At the r²SCAN level, the InGaP2(001)–YSi interface shows an interface energy of -1.41 J/m².
According to r²SCAN, the ZnO(10-10)–Ti4P3 interface has an interface energy of -0.12 J/m².
According to r²SCAN, the SiGe(110)–IrGe interface has an interface energy of 0.555 J/m².
According to r²SCAN, WIr on c-BN(110) has an interface energy of 4.29 J/m².